[r2SCAN] lanthanum magnesium tin germanide LaMg₂SnGe in I4mm: La 5d electron count per atom (filled states) = 2.3, occupied La 5d band centre relative to EF = -1.99 eV, La 4f electron count per atom (filled states) = 0.2, occupied La 4f band centre relative to EF = -1.24 eV, Sn 5s electron count per atom (filled states) = 1.5, occupied Sn 5s band centre relative to EF = -7.60 eV